First-principles data

- Ag2HF3 [P-1, No. 2]: DFT-r2SCAN volume of the conventional unit cell 151.0 Å³, number of atoms in the cell 12
- ZrTl6 [Fm-3m]: DFT-r2SCAN unit cell volume (Z = 4) 788.7 Å³
- BeZn3Se4 [P-43m, No. 215]: DFT-r2SCAN conventional cell volume (Z = 1) 170.2 Å³
- RhIrTe4 [P2/m, No. 10]: r²SCAN+rVV10 unit cell volume 145.1 Å³, number of atoms in the cell 6
- Zn4S2SeTe [Cm, No. 8]: DFT-PBEsol cell volume 352.6 Å³, number of formula units Z 2
- AgScTe2 [P-4m2, No. 115]: DFT-r2SCAN cell volume V 136.0 Å³, number of atoms in the cell 4
- K2ThCl8 [C2/m, No. 12]: r²SCAN+rVV10 unit cell volume (Z = 2) 739.6 Å³
- Pt2GeSi [Pmn21, No. 31]: PET-MAD-S 1.6 (machine-learned potential) unit cell volume 126.4 Å³, number of formula units Z 2
- Cu2SSe [P-6m2]: DFT-PBE cell volume V 229.0 Å³, number of formula units Z 3, volume per atom 19.08 Å³
- ScPt5P [P4/mmm, No. 123]: DFT-HSE06 unit-cell volume (Z = 1) 107.8 Å³
- CuHgTaTe4 [I-4, No. 82]: r²SCAN+rVV10 conventional cell volume (14 atoms) 444.5 Å³, volume per atom 31.75 Å³
- BaGaGe [P63/mmc]: rev-vdW-DF2 unit-cell volume (Z = 4) 333.8 Å³, volume per atom 27.82 Å³